{"compound": "Tl2PbCl2F2", "space_group": "I4/mmm", "method": "r2SCAN+rVV10", "conduction-band effective mass [m_e]": 0.80}
{"compound": "alpha-Bi2Te3", "system": "uniaxially strained by +1.6% along [0001]", "method": "HISS", "conduction-band effective mass [m_e]": 0.13, "observed": "unstrained Bi2Te3 (tetradymite, R-3m): electron mass 0.58 m_e (density-of-states)"}